r2SCAN run on La3Co2Ga3 [C2/m], (001) surface, ending in half a plane of Ga over La finished: Ga surface-atom displacement along the outward normal, referenced to the slab center = -0.20 Å
r2SCAN+rVV10 run on monolayer MoSi2N4 on TaS2 finished: Wad (unrelaxed) = 0.322 J/m2, monolayer–substrate separation = 3.30 Å, WF of the contact = 6.13 eV, sheet-induced vacuum level shift = -0.682 eV
r2SCAN+rVV10 run on RuSb₂(110) with a hexagonal La(0001) overlayer finished: minimum atom–atom distance between film and substrate = 2.91 Å, dipole potential step across the interface = -0.91 eV
r2SCAN run on orthorhombic BaSr₂ [#63] finished: average Bader volume per Ba atom = 55.3 Å^3, average Bader volume per Sr atom = 57.6 Å^3
r2SCAN run on La4N2S3 [Pnnm], (101) surface, ending in S (out of LaS) over La (out of LaS) and La finished: surface energy = 0.77 J/m2
mBEEF run on trigonal ordered Mg₀.₅Hg₀.₂₅Cd₀.₂₅Te [#156] finished: volume per atom = 34.4 A^3/atom
r2SCAN+rVV10 run on In5AlN3P3 [P3m1] finished: DOS near EF (about ±0.4 eV) = 0.053 states/eV per atom
r2SCAN run on trigonal CaBiPuO₆ [#163] finished: calculated band gap = 1.87 eV
PBEsol run on tetragonal CaZrIr₂ [#123], -4.5% biaxial strain in the (001) plane finished: lowest optical-branch frequency at the BZ center (negative for an imaginary mode) = 87.44 cm^-1
PBEsol+DMFT run on orthorhombic CoInAgCu₂ [#63] finished: largest paramagnetic-state d-shell local moment at long times = 1.335 μ_B, largest unscreened (instantaneous) d-shell local moment = 1.736 μ_B, ratio of the quasiparticle effective mass to the band mass = 4.573
r2SCAN+rVV10 run on Ta₃N₅(110) with a BaO₂(001) overlayer finished: interface separation energy = 0.685 J/m2, minimum atom–atom distance between film and substrate = 1.82 Å, dipole potential step across the interface = -1.35 eV
r2SCAN run on orthorhombic CaYAu₂In₄ [#38] finished: DOS at the Fermi level = 0.24 per eV per atom
Boltzmann equation in r2SCAN run on wurtzite gallium phosphide [#186] finished: fraction of the phonon thermal conductivity carried by interband tunneling at 300 K (r2SCAN BTE) = 0.04 %, lattice thermal conductivity anisotropy ratio κ_max/κ_min at 300 K (BTE, r2SCAN) = 1.07, smallest eigenvalue of the κL tensor at 300 K (r2SCAN-BTE) = 103.23 W/m·K, mean relative spectral width of the phonon modes at 300 K from Boltzmann transport theory at the r²SCAN level = 0.58 %, average lattice thermal conductivity at 300 K from the Boltzmann transport equation with r2SCAN = 108.38 W/m·K, mean phonon thermal conductivity κph at 300 K and 20 nm grain size calculated with the r2SCAN functional = 7.74 W/m·K [lab value: GaP (F-43m): thermal conductivity 110 W/(m K) (298 K, undoped)]
r2SCAN+U run on tetragonal Ba₃Ni₂O₆ [#139] finished: bulk modulus = 98 GPa
r2SCAN with spin–orbit coupling run on Ba2PdH6 [Cmce] finished: valence-band spin-splitting energy = 0.00 meV, linear-in-k valence-band spin-splitting parameter = 0.00 eV Å, spin splitting of the conduction band = 0.00 meV, spin-splitting coefficient α for conduction electrons = 0.00 eV Å
r2SCAN run on hexagonal Mg₆ZnIn₂ [#189] finished: shear modulus = 17.6 GPa, elastic modulus = 46.9 GPa, ν = 0.34, crystal density = 3.80 g/cm3, hydrostatic bulk modulus = 46.5 GPa, A^U = 0.36